spinel CuV₂S₄ by BLYP → spin magnetic moment μS on the copper atom 0.00 μ_B, spin magnetic moment μS on the vanadium atom 1.25 μ_B